At the r2SCAN+rVV10 level, BaSrPdZn (R3m) shows a first-neighbor distance r(Pd–Zn) of 2.58 Å, a first-neighbor distance r(Sr–Zn) of 3.24 Å and a first-neighbor distance r(Ba–Pd) of 3.36 Å.
At the DFT (r2SCAN) level, AgBi$_2$RuO$_8$ (Cmmm) shows a first-neighbor distance r(Ru–O) of 1.94 Å, a first-neighbor distance r(Ag–O) of 2.04 Å and a first-neighbor distance r(Bi–O) of 2.14 Å.
According to DFT (r2SCAN), TiPd$_9$Al$_2$ (P4/mmm) has an electronic density of states at the Fermi level N(E$_F$) of 0.60 per eV per atom.
According to PET-OMAD-S (machine-learned potential), InAlSb$_2$ (R3m) has a lowest optical phonon frequency at Γ (imaginary shown as negative) of 44.79 cm-1.
According to DFT (r2SCAN), Y$_2$GeWO$_8$ (I$\bar{4}$) (remark: signs depend on the cell's orientation) has a nonlinear optical coefficient d$_{14}$ of 2.61 pm/V and a nonlinear optical coefficient d$_{31}$ of 0.82 pm/V.
At the DFT (r2SCAN) level, MgHgZn$_2$S$_4$ (I$\bar{4}$2m) shows a theoretical bandgap of 2.1 eV.
According to PET-OMat-S (machine-learned potential), SrFeCoSi$_2$ (I$\bar{4}$m2) (biaxial ε$_∥$ = +2.25%, (001) plane) has a mean atomic volume of 17 A^3/atom.
At the DFT (r2SCAN) level, In$_2$GaAl$_2$Sb$_5$ (R3m) shows a lowest optical phonon frequency at Γ (imaginary shown as negative) of 29.02 cm-1, a mean phonon thermal conductivity κ$_{ph}$ at a temperature of 300 K of 14.21 W/m-K, a 300 K lattice thermal conductivity (LTC) transverse to the c axis of 16.70 W/m-K and a direction-averaged lattice contribution to the thermal conductivity at 300 K with every element isotopically pure of 14.41 W/m-K.
At the DFT (r2SCAN) level, ZrAu$_3$Zn$_2$ (P$\bar{3}$m1) shows an interband contribution to ε$_2$ at 3 eV of 13 and an interband contribution to ε$_2$ at 5 eV of 7.9.
According to DFT (r2SCAN), La$_2$RhZn$_{16}$ (R3m) has a real part of the dielectric constant at a wavelength of 633 nm of -6.7 and an imaginary part of the dielectric constant at a wavelength of 633 nm of 25.
At the r2SCAN+rVV10 level, Sr2SnSe4 (Ama2) shows an energy offset between the first and second valence bands of 0.00 eV.
According to r2SCAN+rVV10, MgAu(100) [Pm$\bar{3}$m]/MgMoO$_4$(110) [C2/m] (remark: this method failed a lab check: work of separation) has a work of separation per unit area of 1.19 J/m^2.